At the r2SCAN+rVV10 level, C26H26Br2CuN6O2S2 (P-1) shows an electric field gradient Vzz at Br of -4.01 ×10²¹ V/m², a (Vxx − Vyy)/Vzz at the Br site of 0.60, a magnitude of CQ(Br) of 29.9 MHz and a Br NQR frequency ν_NQR (highest line) of 15.8 MHz.
At the r2SCAN+rVV10 level, H6I2Ni (C2/m) shows an electric field gradient Vzz at Ni of -22.3 ×10²¹ V/m², a (Vxx − Vyy)/Vzz at the Ni site of 0.00, a magnitude of CQ(Ni) of 87.3 MHz, a Ni NQR frequency ν_NQR (highest line) of 43.6 MHz, an electric field gradient Vzz at I of -51.0 ×10²¹ V/m² and a (Vxx − Vyy)/Vzz at the I site of 0.16.
According to r2SCAN+rVV10, NH4Zn(NH3)PO4 (P21/c) has an electric field gradient Vzz at Zn of 2.05 ×10²¹ V/m², a (Vxx − Vyy)/Vzz at the Zn site of 0.60, a magnitude of CQ(Zn) of 6.04 MHz, a Zn NQR frequency ν_NQR (highest line) of 1.71 MHz, an electric field gradient Vzz at P of 0.61 ×10²¹ V/m² and a (Vxx − Vyy)/Vzz at the P site of 0.78.
At the r2SCAN+rVV10 level, Cl8KLiSb2 (P-1) shows an electric field gradient Vzz at K of -2.23 ×10²¹ V/m², a (Vxx − Vyy)/Vzz at the K site of 0.25, a magnitude of CQ(K) of 3.25 MHz, a K NQR frequency ν_NQR (highest line) of 1.64 MHz, an electric field gradient Vzz at Li of 0.117 ×10²¹ V/m² and a (Vxx − Vyy)/Vzz at the Li site of 0.77.
According to DFT-r2SCAN, CsF5RbSb (Cmcm) has an electric field gradient Vzz at Cs of -1.87 ×10²¹ V/m², a (Vxx − Vyy)/Vzz at the Cs site of 0.53, a magnitude of CQ(Cs) of 0.155 MHz, a Cs NQR frequency ν_NQR (highest line) of 0.032 MHz, an electric field gradient Vzz at Rb of 1.50 ×10²¹ V/m² and a (Vxx − Vyy)/Vzz at the Rb site of 0.31.
At the r2SCAN+rVV10 level, LiI (P63mc) shows an electric field gradient Vzz at Li of 0.00 ×10²¹ V/m², an electric field gradient Vzz at I of 0.054 ×10²¹ V/m², a (Vxx − Vyy)/Vzz at the I site of 0.00, a magnitude of CQ(I) of 0.898 MHz and an I NQR frequency ν_NQR (highest line) of 0.269 MHz.
According to DFT-r2SCAN, BaCrCu2S4 (I222) has an electric field gradient Vzz at S of -4.84 ×10²¹ V/m², a (Vxx − Vyy)/Vzz at the S site of 0.33, a magnitude of CQ(S) of 8.12 MHz and a S NQR frequency ν_NQR (highest line) of 4.14 MHz.
At the DFT-r2SCAN level, Ag2CuMg4 (R-3m) shows an electric field gradient Vzz at Cu of 0.29 ×10²¹ V/m², a (Vxx − Vyy)/Vzz at the Cu site of 0.00, a magnitude of CQ(Cu) of 1.55 MHz and a Cu NQR frequency ν_NQR (highest line) of 0.773 MHz.